Computed values

crystal & space group & method & result \\
\hline
ordered FeGa0.5Al0.5 & I4/mmm & PBEsol & unit cell volume 92.36 Å³; number of atoms in the cell 8 \\
ordered Sn0.5Si0.5O2 & Cc & MACE-MPA-0+D3(BJ) (machine-learned potential) & unit cell volume (24 atoms) 388.6 Å³ \\
HfWC2 & P63/mmc & revTPSS & unit cell volume (8 atoms) 88.72 Å³ \\
CaAg3Ga & I4mm & PBEsol & unit cell volume (10 atoms) 202.9 Å³ \\
Mg-Hf-Au compound MgHfAu2 & Fm-3m & SevenNet-0 (machine-learned potential) & unit cell volume 301.5 Å³; number of atoms in the cell 16; volume per atom 18.85 Å³ \\
Ba-Na compound BaNa9 & P-6m2 & PBE & unit cell volume 400.1 Å³; number of atoms in the cell 10 \\
HgSbI3 & R-3 & r²SCAN+rVV10 & unit cell volume (hexagonal axes, Z = 6) 1303 Å³ \\
CaDyReH6 & F-43m & r2SCAN & unit cell volume (Z = 4) 365.8 Å³ \\
CdZnO2 (cadmium zinc oxide) & Cm & PET-MAD-S 1.6 (machine-learned potential) & unit cell volume 331.6 Å³; number of formula units Z 6 \\
VCrGe2O8 & Imm2 & HSE06 & unit cell volume 227.9 Å³; number of atoms in the cell 24 \\
Ag3ZnIn2 & C2/c & r2SCAN & unit cell volume (Z = 4) 456.2 Å³ \\
In4As3PS4 & Cm & PBEsol & unit cell volume 505.1 Å³; number of formula units Z 2 \\